Sr(OH)2·2H2O [Fmm2] by r2SCAN+rVV10 → magnetization M 0.00 μ_B/atom
CsZn4AsP2 [P4/mmm] by r2SCAN → calculated bandgap energy 0.48 eV
Fe$_{2}$Ra$_{3}$O$_{7}$ [Ccce, No. 68] by r2SCAN+U → maximum local magnetic moment 3.32 μ_B, spontaneous magnetization 0.51 T, lowest energy among non-FM spin configurations, referenced to FM 2 meV per magnetic atom
Zr$_{2}$SiH [I4/mcm, No. 140] by PBEsol → formation enthalpy -0.87 eV atom⁻¹
GaRb$_{3}$O$_{3}$ [C2/m, No. 12] by r2SCAN → crystallographic density D$_{x}$ 4.44 g/cm³, formation energy with respect to competing phases -30 meV/atom, cohesive energy of the solid 3.66 eV atom⁻¹
Tl2PdSiS4 [I4/mcm] by r2SCAN+rVV10 → volume per atom 23.1 Å3/atom
La$_{2}$RbBr$_{5}$ [I4/mcm, No. 140] by HSE06 → calculated direct gap E$_{g}$^dir 0.77 eV
w-AlN, (10$\bar{1}$0) facet, 8.1 Å thick film by r2SCAN → CBM depth below vacuum 2.73 eV; vs expt.: AlN (P63mc): surface electron affinity = 1.9 eV